Calculated properties

rigid-ion Morse (force field) predicts that LiNbO3-type MgSiO3 has a conventional cell volume (hexagonal axes, 30 atoms) of 266.9 Å³ and a volume per atom of 8.896 Å³.

vdW-DF-cx gives LaV2Al20 (Fd-3m) a unit cell volume of 3073 Å³ and a number of atoms in the cell of 184.

revTPSS predicts that normal spinel MgAl2O4 has a volume of the unit cell (Z = 8) of 536.5 Å³.

SCAN+rVV10 gives Fe2RuB3 (R32) a volume of the unit cell (hexagonal axes, Z = 3) of 155.7 Å³.

GGA-PBE predicts that Al3PSbAs (Cm) has a volume of the conventional unit cell (24 atoms) of 591.1 Å³.

MACE-MPA-0 (machine-learned potential) predicts that ZnSiO3 (Imm2) has a cell volume (20 atoms) of 183.3 Å³.

GGA-PBEsol gives NbWMo2 (Fm-3m) a conventional cell volume of 253.3 Å³ and a number of atoms in the cell of 16.

r²SCAN gives KTiCd5 (P-1) a cell volume V of 1639 Å³ and a number of atoms in the cell of 70.

PET-OMat-S+D3(BJ) (machine-learned potential) gives Al2TeO6 (P-31m) a unit cell volume of 84.75 Å³ and a number of formula units Z of 1.

DFT-LDA gives ZrPtNi3Pd (R3m) a volume of the conventional unit cell (hexagonal axes) of 234.9 Å³ and a number of formula units Z of 3.

GGA-PBEsol gives BaPdNiGa (R3m) a unit cell volume (hexagonal axes) of 259.9 Å³ and a number of atoms in the cell of 12.

r²SCAN predicts that LaScPd2 (P4/mmm) has a cell volume of 83.97 Å³ and a number of atoms in the cell of 4.

DFT-LDA gives CsKNiCl5 (Imm2) a unit cell volume of 425.1 Å³ and a number of formula units Z of 2.

GGA-PBEsol predicts that Cs2InCoF6 (Fm-3m) (remark: doubtful) has a unit-cell volume (Z = 4) of 666.6 Å³.

HSE06+D3 predicts that Hf2ZrS3Se3 (P3m1) has a cell volume (Z = 1) of 218.8 Å³ and a volume per atom of 24.31 Å³.

r²SCAN predicts that Lu3ScB8 (P6/mmm) has a conventional cell volume of 130.3 Å³ and a number of atoms in the cell of 12.

r²SCAN predicts that Li2HgSiS2Se2 (Fmm2) has a conventional cell volume (Z = 4) of 713.4 Å³.

GGA-PBE predicts that Cu2Ga2SSe3 (C2) has a conventional cell volume of 350.7 Å³, a number of formula units Z of 2 and a volume per atom of 21.92 Å³.

HSE06+D3 gives Ni3B (Pnma) a unit cell volume of 140.6 Å³ and a number of formula units Z of 4.

GGA-PBE predicts that AgAuF9 (Cm) has a unit-cell volume of 408.1 Å³ and a number of atoms in the cell of 22.

r²SCAN gives RbCsTl2BrCl3 (Pm) a cell volume of 300.6 Å³, a number of formula units Z of 1 and a volume per atom of 37.58 Å³.

SCAN predicts that In2NbVO8 (I-4) has a cell volume V (Z = 2) of 269.1 Å³.

r²SCAN gives VRh3 (Pm-3m) a unit-cell volume of 53.74 Å³ and a number of formula units Z of 1.

HSE gives Ga2BAs2O8(AsO4) (C2) a unit cell volume of 460.4 Å³ and a number of formula units Z of 2.

r2SCAN+rVV10 gives CaAlC2 (P-31m) a volume of the conventional unit cell of 314.6 Å³ and a number of formula units Z of 6.

r2SCAN+U predicts that natrochalcite-type NaNi2H3S2O10 has a cell volume V of 352.4 Å³ and a number of atoms in the cell of 36.

r2SCAN+U predicts that Co2V2O7 (P21/c) has a unit-cell volume (Z = 4) of 515.2 Å³.

r²SCAN gives 4H-Au (P63/mmc) a cell volume (4 atoms) of 70.22 Å³.

GGA-PBE gives ZrGeO4 (I-4m2) a unit cell volume (12 atoms) of 155.9 Å³.

PET-OMat-S (machine-learned potential) gives YSc4GaN6 (P4mm) a conventional cell volume of 143.8 Å³ and a number of formula units Z of 1.

r²SCAN gives TlIn4Br3I2 (C2/m) a unit cell volume of 781.1 Å³ and a number of atoms in the cell of 20.

GGA-PBEsol predicts that Zr3AlC2N2 (P3m1) has a unit cell volume (8 atoms) of 109.5 Å³.